{"compound": "Au2AgLa3", "space_group": "P4/mmm, tetragonal", "method": "r2SCAN", "n(La 5d) per atom summed over filled states": 2.2, "La 5d-band center vs. E_F (occupied states) [eV]": -2.18, "n(La 4f) per atom summed over filled states": 0.2, "La 4f-band center vs. E_F (occupied states) [eV]": -1.88, "n(Ag 4d) per atom summed over filled states": 9.7, "Ag 4d-band center vs. E_F (occupied states) [eV]": -5.03}
{"compound": "Np3PbNa2S8", "space_group": "R3m, rhombohedral", "method": "r2SCAN+rVV10", "n(S 3p) per atom summed over filled states": 4.6, "centroid of the occupied S 3p PDOS (E_VBM = 0) [eV]": -2.17}